monoclinic PS4V (C2/m), 2D sheet, 1 layer by PBEsol+DMFT => largest long-lived d-shell local moment in the paramagnetic state 1.555 Bohr magnetons, largest instantaneous d-electron local moment 2.226 Bohr magnetons
orthorhombic Ag3Ca2Zn (Fmmm) by r2SCAN meta-GGA => Zn-site V_zz 6.71 ×10²¹ V/m², η of the EFG at Zn 0.02, absolute value of eQV_zz/h at the zinc nucleus 19.8 MHz, Zn NQR frequency ν_NQR (highest line) 5.93 MHz
Zr3Ti2Si3 (P63/mcm) by the RPA on formation and cohesion (on r2SCAN's orbitals) => RPA atomization energy per atom 5.90 eV/atom
orthorhombic AlAs2NaRb2 (Ibam) by r2SCAN+rVV10 => absolute value of eQV_zz/h at the sodium nucleus 2.94 MHz, Na NQR frequency ν_NQR (highest line) 1.54 MHz, Al-site V_zz -0.049 ×10²¹ V/m², η of the EFG at Al 0.75, absolute value of eQV_zz/h at the aluminum nucleus 0.173 MHz, Al NQR frequency ν_NQR (highest line) 0.048 MHz